{"formula": "monoclinic HfO2", "case": "Sn-F pair (Sn_Hf–F_O)", "xc": "HSE06", "remark": "shallow levels aren't counted", "highest stable charge [e]": 1, "lowest stable charge [e]": -1}
{"formula": "LaZn3Si2", "sg": "C2/m", "xc": "r2SCAN", "mean Bader charge (La) [e]": 1.44, "mean Bader charge (Zn) [e]": 0.00, "mean Bader charge (Si) [e]": -0.73}